Simulation summary

Formula, Space group, System, Method, Remark, Result
W2O2Te3Se4Cl8, Cc, -, HSE06, -, sizes of the largest moments within atomic spheres (W) 0.33 μB
La2Cu2Ga, Immm, -, r²SCAN, -, colour CIELAB (L*) 83; colour CIELAB (a*) -4; colour CIELAB (b*) 6; colour CIELAB (C*) 7
TiSc3O6, P-1, -, r²SCAN+U, -, electron mass (at 12° from a) 2.1 m_e; electron mass (at 19° from the normal to the ac plane) 4.1 m_e; electron mass (at 19° from c) 12 m_e
Mg2OSe, Pmmn, "N on Se's site, in the growth that favours it most", r²SCAN with HSE06 band edges, further charges may be stable, formation energy with Fermi level at valence band top (charge 0) 2.59 eV; formation energy with Fermi level at valence band top (charge -1) 3.43 eV
Fe5Mn24, Fmm2, -, r²SCAN, -, volume 13.7 Å³/atom
Cr5Mn, Cmmm, -, GGA-PBEsol, -, net moment 0.03 μB/atom
NiCs2As2, Cmcm, -, HSE06, -, calculated band gap 1.57 eV
CuPt7, Fm-3m, under 5 GPa, GGA-PBEsol, -, density of states within about 0.2 eV of the Fermi level 1.141 states/eV per atom
ordered Mg0.25Cd0.25Hg0.25Zn0.25Te, Pm, -, evGW0@r²SCAN, -, calculated band gap 1.81 eV
Ir2Ru3Ca2B4, Fmmm, -, r²SCAN, -, "electrons per atom (filled shells, Ru 4d) 7.4; band centre from the Fermi level (filled shells, Ru 4d) -2.53 eV; electrons per atom (filled shells, Ir 5d) 7.9; band centre from the Fermi level (filled shells, Ir 5d) -3.20 eV; electrons per atom (filled shells, B 2p) 2.4; band centre from the Fermi level (filled shells, B 2p) -3.88 eV"
WBa3C3, P6_3, -, r²SCAN, -, energy of formation 0.39 eV/atom
ZrSc3Ag3Te8, R-3m, -, r²SCAN+rVV10, -, energy above hull 64 meV/atom; cohesive energy 4.10 eV/atom; density 6.24 g/cm³; formation energy with spin-orbit coupling -0.884 eV/atom
PtHf6Sb2, P-62m, -, r²SCAN, -, states at the Fermi level 0.49 per eV per atom
Ti2Rh6B, Fm-3m, -, r²SCAN, without LO-TO splitting, top optical phonon 664 cm-1
SnAgLiCl6, P-31c, -, r²SCAN, -, hole mass (in the ab plane) 1.6 m_e; hole mass (along c) 1.1 m_e
RhSe6Cl3, R-3c, -, r²SCAN+rVV10 shifted to the HSE06 gap, -, calculated onset above band gap 0.14 eV; onset of direct absorption at 10 per μm 2.85 eV; direct absorption at 589 nm 0.00 per μm; efficiency of an ideal solar cell 0.5 μm thick by direct absorption 7.4 %
Sc2I2Cl, C2/m, -, r²SCAN+rVV10, -, electron density of states mass 3.5 m_e; effective density of conduction states at 300 K 1.7e+20 per cm³; distance to the next conduction band 0.15 eV; hole mass 2.8 m_e; hole density of states mass 2.7 m_e; effective density of valence states at 300 K 1.1e+20 per cm³
CLYC (CLYC), -, -, r²SCAN+rVV10, -, bulk modulus 26 GPa
NH6VP2O6, Cmc2_1, -, r²SCAN+U+rVV10, -, net moment 0.00 μB/atom
Ru2SiGe, P3m1, -, r²SCAN+rVV10, doubtful: it includes the strain energy of another functional's geometry, energy relative to the P-3m1 order 8.411 meV/atom
SnGaY4O, Cmcm, -, r²SCAN, -, plasma frequency 1.96 eV; rms Fermi velocity 2.29 ×10⁵ m/s; resistivity times mean free path 32.5 ×10⁻¹⁶ Ω m²; lowest plasma frequency 1.71 eV; highest plasma frequency 2.16 eV; resistivity times mean free path along best axis 27.1 ×10⁻¹⁶ Ω m²
BaV2P2, I4/mmm, "Cr substituting for V, 1 in 10", HSE06, -, density of states within about 0.4 eV of the Fermi level 0.448 states/eV per atom
Cu2CoF8, P-1, -, r²SCAN+U+rVV10, -, elastic constant (C24) 22.3 GPa; elastic constant (C25) 5.3 GPa; elastic constant (C26) 12.7 GPa; elastic constant (C34) 24.5 GPa; elastic constant (C35) 3.4 GPa; elastic constant (C36) 13.8 GPa
ZnIrF6, R-3, -, r²SCAN+rVV10, -, energy of formation -2.03 eV/atom